With r2SCAN, we obtain for Ba6Ag5In (Immm, #71) a unit cell volume of 837.4 Å³ and a number of atoms in the cell of 24.
Calculations on LaPtAl4Ge2 (R-3m, #166) with r2SCAN yield a unit cell volume (hexagonal axes) of 491.2 Å³ and a number of atoms in the cell of 24.
Calculations on LaIrSi (P4/nmm, #129) with PET-OMat-S (machine-learned potential) yield a volume of the unit cell of 129.9 Å³ and a number of formula units Z of 2.
With r2SCAN, we obtain for TaRh2B4 (Immm, #71) a unit-cell volume of 132.4 Å³, a number of atoms in the cell of 14 and a volume per atom of 9.459 Å³.
Calculations on ordered Pd7Ga0.5Al0.5 (P4/mmm, #123) with r2SCAN yield a conventional cell volume (16 atoms) of 235.7 Å³.
Calculations on Na2BeS2 (Ibam, #72) with HSE06 yield a conventional cell volume of 367.6 Å³ and a number of formula units Z of 4.
Calculations on TiW3B4 (Pmm2, #25) with r2SCAN yield a conventional cell volume of 82.29 Å³ and a number of atoms in the cell of 8.
With PET-OMAD-S (machine-learned potential), we obtain for changchengite (IrBiS) a volume of the unit cell of 230.4 Å³ and a number of formula units Z of 4.
Calculations on AgAl (P4/nmm, #129) with r2SCAN yield a unit cell volume of 65.99 Å³, a number of formula units Z of 2 and a volume per atom of 16.50 Å³.
Calculations on Ba2CdB2O6 (C2/m, #12) with PBEsol+D3(BJ) yield a volume of the unit cell (Z = 2) of 287.4 Å³ and a volume per atom of 13.06 Å³.
Calculations on Ba2Sr4Cr2Ge3WO18 (P-3m1) with r2SCAN yield a conventional cell volume of 353.1 Å³ and a number of formula units Z of 1.
With r2SCAN, we obtain for NaSc8TaW3C9F6 (Cm, #8) a conventional cell volume (Z = 2) of 707.3 Å³.